formula & space group & theory & cell volume [Å³] & number of atoms in the cell & volume per atom [Å³] \\
\hline
hexagonal ordered Ba0.5Sr0.5ZrO3 & P-6m2, #187 & MACE-MPA-0 (machine-learned potential) & 470.9 & 30 & 15.70 \\